CaAgVO4 (Pnma, no. 62) was studied in r2SCAN+U, harmonic, where its lowest optical phonon at Γ (negative if imaginary) by r2SCAN+U equals 24 cm⁻¹, its highest phonon at Γ without the LO shift by r2SCAN+U equals 889 cm⁻¹, its lowest phonon among the waves that double the cell (negative if imaginary) by r2SCAN+U equals 29 cm⁻¹, its most imaginary phonon (negative, or 0 if there is none) by r2SCAN+U equals 0 cm⁻¹, its top of the phonon spectrum by r2SCAN+U equals 914 cm⁻¹ and its mean phonon frequency by r2SCAN+U equals 332 cm⁻¹.

Within BEEF-vdW, Nb3W5 (I-4m2, no. 119) is found to have a calculated band gap of 0.00 eV.

Within r²SCAN, CrFe2Ni (Cmm2, no. 35) is found to have a formation energy of 0.13 eV per atom.

Within PBEsol, HfCdZn (P4/nmm, no. 129) is found to have a density of states within about 0.2 eV of the Fermi level of 0.484 states/eV per atom, a shear modulus (Hill average) of 41.64 GPa, a Young's modulus (Hill average) of 108.7 GPa, an elastic constant C11 of 155.1 GPa, an elastic constant C12 of 56.03 GPa and an elastic constant C13 of 72.67 GPa.